Computed values

Fe2MoO6 (Cc), transition: Néel
functional: HSE06 fit to orders, Monte Carlo
Néel temperature by the fit to orders in HSE06: 314 K